Calculated properties

AlB2-type MgB2 (space group P6/mmm) / DFT-PBEsol (remark: doubtful) / bulk resistivity at room temperature: 5.8 μΩ cm; vs observed: resistivity 10 μΩ cm (AlB2 type, 300 K, clean sample)